When the 151Eu Mössbauer spectrum of NdEuCuS3 in Pnma is calculated with DFT (r2SCAN), the chemical isomer shift of europium with respect to EuF<sub>3</sub> is -11.9 mm/s, the quadrupole coupling eQV_zz at the Eu site is -4.59 mm/s, the Eu-site V<sub>zz</sub> is -3.66 ×10²¹ V/m² and the electric field gradient asymmetry η at the europium nucleus is 0.35.
When the 151Eu Mössbauer spectrum of EuZn in Pm-3m is calculated with DFT (r2SCAN), the chemical isomer shift of europium with respect to EuF<sub>3</sub> is -5.9 mm/s, the quadrupole coupling eQV_zz at the Eu site is -2.69 mm/s, the Eu-site V<sub>zz</sub> is -2.14 ×10²¹ V/m² and the electric field gradient asymmetry η at the europium nucleus is 0.00.
We ran DFT (r2SCAN) on the 151Eu Mössbauer spectrum of Eu<sub>2</sub>Te<sub>4</sub>O<sub>11</sub> in C2/c and found that its chemical isomer shift of europium with respect to EuF<sub>3</sub> is 1.2 mm/s.
We ran DFT (r2SCAN) on the 151Eu Mössbauer spectrum of EuCoOSe in P63mc and found that its chemical isomer shift of europium with respect to EuF<sub>3</sub> is -8.4 mm/s.
We ran DFT (r2SCAN) on the 151Eu Mössbauer spectrum of MgCu2-type EuAl<sub>2</sub> and found that its chemical isomer shift of europium with respect to EuF<sub>3</sub> is -6.4 mm/s, its quadrupole coupling eQV_zz at the Eu site is -2.73 mm/s, its Eu-site V<sub>zz</sub> is -2.17 ×10²¹ V/m² and its electric field gradient asymmetry η at the europium nucleus is 0.66.
We ran DFT (r2SCAN) on the 151Eu Mössbauer spectrum of Eu<sub>2</sub>Os<sub>2</sub>Si<sub>2</sub>B in C2/m and found that its chemical isomer shift of europium with respect to EuF<sub>3</sub> is -6.5 mm/s, its quadrupole coupling eQV_zz at the Eu site is -6.84 mm/s, its Eu-site V<sub>zz</sub> is -5.44 ×10²¹ V/m² and its electric field gradient asymmetry η at the europium nucleus is 0.19.
We ran DFT (r2SCAN) on the 151Eu Mössbauer spectrum of LaEuGe2O7 in C2 and found that its chemical isomer shift of europium with respect to EuF<sub>3</sub> is 2.2 mm/s.